Simulation summary

formula & space group & theory & result \\
\hline
ZnCdHg4Se2Te4 & C2 & HSE & unit cell volume (24 atoms) 759.4 Å³ \\
rock-salt SrO & Fm-3m & HSE & unit cell volume 137.0 Å³; number of atoms in the cell 8 \\
Rb2PdO2 & Cmc21 & r²SCAN0 & conventional cell volume (20 atoms) 359.5 Å³ \\
Ca3MgSn3 & C2/m & r²SCAN+rVV10 & volume of the conventional unit cell 803.6 Å³; number of formula units Z 4 \\
Nb4WSi & P4/mcc & GGA-PBEsol & unit cell volume 206.0 Å³; number of atoms in the cell 12 \\
RuCuGa2 & Cmme & r²SCAN & conventional cell volume 214.1 Å³; number of formula units Z 4 \\
MnFe3 & Pm-3n & r²SCAN & cell volume V (8 atoms) 99.88 Å³ \\
CoNiAs & P4/nmm & MACE-MPA-0 (machine-learned potential) & unit-cell volume 75.02 Å³; number of formula units Z 2 \\
TaTiW2 & P4/mmm & GGA-PBEsol & unit-cell volume 64.26 Å³; number of formula units Z 1 \\
ZrSi5N8 & I-4 & LDA & cell volume (Z = 2) 288.5 Å³ \\
ordered ZnSe0.5Te0.5 & P3m1 & PET-OMAD-S (machine-learned potential) & conventional cell volume 402.9 Å³; number of atoms in the cell 16 \\
VTaO4 & I-4m2 & GGA-PBEsol & unit cell volume 144.9 Å³; number of formula units Z 2 \\
HfVNi2Ge4 & P4mm & GGA-PBEsol & unit cell volume 115.5 Å³; number of atoms in the cell 8 \\
Ga2ZrBr6 & P21/c & r²SCAN+rVV10 & unit-cell volume (18 atoms) 544.0 Å³ \\
Ba3V2O8 & R-3m & HSE & unit cell volume (hexagonal axes) 620.5 Å³; number of atoms in the cell 39 \\
LaLiBi2 & P4/nmm & PET-OMat-S (machine-learned potential) & cell volume 230.4 Å³; number of atoms in the cell 8 \\
Sb2Se5 (antimony pentaselenide) & C2/m & LDA & volume of the conventional unit cell 400.2 Å³; number of atoms in the cell 14 \\
RhPtSn & Pnma & r²SCAN & unit-cell volume 197.6 Å³; number of atoms in the cell 12 \\
HfCu4Zn & F-43m & vdW-DF2 & conventional cell volume (24 atoms) 359.7 Å³ \\
GeSi2N4 & Cc & GGA-PBEsol & volume of the unit cell 284.2 Å³; number of formula units Z 4 \\
Sc2GeSnO7 & Cm & MACE-MPA-0 (machine-learned potential) & unit cell volume (22 atoms) 303.7 Å³; volume per atom 13.81 Å³ \\
MgAg2VF7 & Imma & PBE+U & unit cell volume 612.9 Å³; number of atoms in the cell 44 \\
NdIrSb & I41md & r²SCAN & volume of the conventional unit cell (12 atoms) 291.6 Å³ \\
WTa2Al9 & Fmmm & r²SCAN & unit cell volume (Z = 4) 737.8 Å³ \\
LaF3 (lanthanum fluoride) & Pmmn & r²SCAN & unit cell volume 101.4 Å³; number of formula units Z 2 \\
Y6Au4AlGa & Fmmm & PET-OMat-S (machine-learned potential) & conventional cell volume 1121 Å³; number of atoms in the cell 48; volume per atom 23.35 Å³ \\
Mg3La2LuN3O3 & C2/m & r²SCAN & cell volume 343.8 Å³; number of formula units Z 2 \\
NbPdSi & Pnma & r²SCAN & cell volume (Z = 4) 180.7 Å³ \\
GeSi5 & P3m1 & PBE+rVV10L & conventional cell volume 125.0 Å³; number of formula units Z 1 \\
SrCu2 & Fd-3m & LDA & volume of the conventional unit cell 424.0 Å³; number of formula units Z 8; volume per atom 17.66 Å³ \\
pyrite-type magnesium ditelluride & - & r²SCAN & unit cell volume (12 atoms) 354.7 Å³ \\
Ta8Sn & I4/mmm & PET-OMat-S (machine-learned potential) & unit-cell volume 336.3 Å³; number of atoms in the cell 18 \\